* CaSrNI (#164): PET-OMat-S (machine-learned potential) volume of the unit cell 201.9 Å³, number of formula units Z 2
* cesium lead iron chloride (Cs₂PbFeCl₆) (#71): r2SCAN+U+rVV10 conventional cell volume (20 atoms) 596.2 Å³
* Ca8Mg2Au (C2/m): r²SCAN cell volume V (22 atoms) 766.5 Å³
* titanium fluoride (TiF₃) (#221): r2SCAN+rVV10 unit cell volume 59.47 Å³, number of atoms in the cell 4